Computed values

Crystal & Symmetry & Theory & Remark & Result \\
\hline
nickel disilicide (110)/boron phosphide (110) stack & - & r2SCAN+rVV10 & this method failed a lab check: work of separation & work of interfacial separation 2.39 J/m2 \\
AgMnSrTe3 & P2_1/m & r2SCAN+rVV10 & - & single-crystal elastic constant C46 -4.3 GPa \\
Br8CdK3Rb3 & R-3m & r2SCAN+rVV10 shifted to the HSE06 gap & - & refractive index extrapolated to infinite wavelength 1.63; ε_inf 2.66; 589 nm refractive index 1.66; Δn (long-wavelength limit) 0.003; birefringence value (Δn) at λ = 589 nm 0.003; Abbe number 33 \\
Au2PtZn6 & Fmmm & r²SCAN & - & Fermi-level density of states g(EF) in the presence of SOC 0.24 per eV per atom \\